Simulation summary

Formula, Symmetry, Theory, Result
BaAl2ZrO6, R32, SevenNet-l3i5 (machine-learned potential), "cell volume V (hexagonal axes, Z = 3) 334.3 Å³; volume per atom 11.14 Å³"
Ag2CdGeSeS3, Cm, PBEsol, unit cell volume (Z = 2) 368.7 Å³
alpha-InCuSe2, -, PET-OMat-S (machine-learned potential), volume of the conventional unit cell (Z = 4) 405.7 Å³
HgZn2P6F6, "C2/m, no. 12", vdW-DF-C09, unit-cell volume 464.5 Å³; number of atoms in the cell 30
CsLiPuCl6, P-31c, r2SCAN+rVV10, conventional cell volume 596.9 Å³; number of formula units Z 2
GaScHf4N2, "P-6m2, no. 187", PBEsol, volume of the conventional unit cell 129.1 Å³; number of atoms in the cell 8; volume per atom 16.13 Å³
Mo5NbCN5, "Pm, no. 6", r2SCAN, unit cell volume (12 atoms) 122.9 Å³
GaAl5Cu2Ir8, "Amm2, no. 38", PBEsol, unit cell volume (32 atoms) 423.3 Å³